First-principles data

Task: estimate the r2SCAN result for TaNb2N5(110) (Cmc21).
Answer: surface ionisation energy 5.75 eV

Q: What does r2SCAN give for Sr2RhIr (Amm2)?
A: The reflectance at 450 nm is 43 %, the reflectance at 550 nm is 43 %, the reflectance at 633 nm is 42 % and the reflectance at 650 nm is 41 %.

Task: estimate the r2SCAN+U result for Mg4Fe7Cr(SO4)8F8 (P-1).
Answer: largest local moment 3.50 Bohr magnetons, saturation magnetisation μ_0M_s 0.00 T and energy of the lowest non-ferromagnetic order relative to the ferromagnetic state -7 meV per magnetic atom

Task: estimate the r2SCAN+SOC result for Ta5V (Cmmm) (+2.25% (010) biaxial strain, out-of-plane dimension fixed).
Answer: D(E) averaged from about 0.2 eV below to about 0.2 eV above EF 1.453 states/eV per atom

Q: What does HSE06 give for Sb3AsS6 (Pmc21)?
A: The calculated bandgap is 1.45 eV.

Q: What does r2SCAN+U+rVV10 give for KCu2CrCl8 (P-1)?
A: The shortest Cu–Cl distance is 2.28 angstrom, the shortest Cr–Cl distance is 2.34 angstrom and the shortest K–Cl distance is 3.22 angstrom.

Q: What does r2SCAN give for Cs4KCuO2Te (P4/mmm) (remark: doubtful)?
A: The ⟨ε∞⟩ is 3.429 and the direction-averaged n(0) is 1.852.

Task: estimate the HSE06 result for NaIn3P2Te2 (P-4m2) (constrained to the NaIn3P2Se2 lattice).
Answer: calculated minimum vertical band gap 1.673 eV

Task: estimate the HSE06 result for CdZn6Te7 (R3m).
Answer: calculated bandgap 2.02 eV

Q: What does r2SCAN+rVV10 give for an AlAs (110)/Ba2MgWO6 (100) junction, lattice match 3?
A: The ideal work of separation (W_sep) is 1.06 J/m2, the smallest cross-interface atomic separation is 1.79 angstrom and the interfacial dipole shift is 1.51 eV.

Task: estimate the r2SCAN result for MgZn5Ga8 (I-4).
Answer: worst-axis ρ0λ 34.7 ×10⁻¹⁶ Ω m²

Task: estimate the r2SCAN result for a Cd substitutional on Zn (CdZn) in Ag2Zn2TeO6 (C2/m) (1 out of 8).
Answer: lattice constant a 5.384 angstrom, lattice parameter b 9.264 angstrom, unit-cell edge length c 6.279 angstrom, mean dopant-site bond length (CN = 6) 2.267 angstrom and relative variation of the volume per atom 1.730 %